Computed values

orthorhombic Mo2NbN3 in Pmn21, compare: mixture | LDA against the same mixture relaxed again | energy in LDA above the mixture of its competing phases 10 meV per atom